DFT results

MACE-MPA-0 (machine-learned potential) run on RbAg3Te2 (P-3m1) (remark: doubtful: it relaxed to a cell whose proportions differ from the given one's by over 8%) finished: unit-cell volume = 229.7 Å³, number of atoms in the cell = 6, volume per atom = 38.29 Å³
DFT-PBEsol run on Sn3Si4Ge7 (Cm) finished: unit-cell volume = 676.7 Å³, number of atoms in the cell = 28
revPBE+D3 run on zinc-blende InP (F-43m) finished: unit-cell volume = 202.4 Å³, number of formula units Z = 4
DFT-r2SCAN run on zinc-blende BeSe (F-43m) finished: unit-cell volume (8 atoms) = 137.5 Å³